DFT results

crystal; space group; system; functional; remark; surface energy γ [J/m²]
rubidium ozonide; P2_1/c; (11-1)-oriented surface; r²SCAN; -; 0.16
B4P2AsSb; Cm; (010)-oriented surface, d_slab = 6.7 Å; r²SCAN; -; 1.50
Sn5BaS6; Pmn2_1; (311)-oriented surface; r2SCAN+rVV10; -; 0.45
Cd4Te3Se; I-42m; (001)-oriented surface; r2SCAN+rVV10; -; 0.47
murdochite-type MnNi6O8; -; (210)-oriented surface; r2SCAN+U; -; 1.77
ZnPd6Zr; P4/mmm; (201)-oriented surface; r²SCAN; -; 1.61
InAlN2; I-42d; (110) surface, ending in N over InAl; r²SCAN; -; 1.99
lanthanum iodide; Cmcm; (021)-oriented surface, I termination above La; r2SCAN+rVV10; -; 0.19
Mo3Ti4; R-3m; (10-11)-oriented surface, d_slab = 11.3 Å; HSE06; doubtful: it includes the strain energy of another functional's geometry; 2.38
strontium bromide; Pa-3; (111)-oriented surface; r2SCAN+rVV10; -; 0.31
W10Ta5Rb4N20; Pmm2; (100)-oriented surface; r2SCAN+rVV10; -; 0.51
Sn2Al2La3; Immm; (010)-oriented surface, d_slab = 9.1 Å; r²SCAN; -; 1.16
orthorhombic perovskite calcium manganite; -; (101)-oriented surface; r2SCAN+U; may be polar; 1.46
WCu2S7; P2_1; (001)-oriented surface; r2SCAN+D4; -; 0.10
ZrPd5In4; P4/mmm; (110) surface, 9.4 Å film; optB88-vdW; doubtful: it includes the strain energy of another functional's geometry; 0.98
B5N4P; I-4; (100)-oriented surface, d_slab = 6.0 Å; HSE06; -; 2.91